Computed values

r²SCAN gives BeMgC (P63/mmc) a cell volume of 56.88 Å³ and a number of formula units Z of 2. DFT-LDA gives NiAs-type MgTe (P63/mmc) a cell volume (4 atoms) of 102.2 Å³. r²SCAN predicts that chromium(II) sulfide (CrS) (C2/c) has a cell volume of 133.7 Å³ and a number of atoms in the cell of 8. HSEsol predicts that HfZr3Sb2As2 (P3m1) has a cell volume (8 atoms) of 171.3 Å³. r2SCAN+rVV10 gives C13H11CdCl2NO5 (P21) a cell volume of 700.3 Å³ and a number of atoms in the cell of 66. r²SCAN gives Hg4MgS5 (P3m1) a cell volume of 509.2 Å³ and a number of formula units Z of 2. r²SCAN gives Ga2CoBa (Cmcm) a cell volume (Z = 4) of 363.0 Å³. HSE predicts that NaCl-type barium polonide has a cell volume (Z = 4) of 370.7 Å³.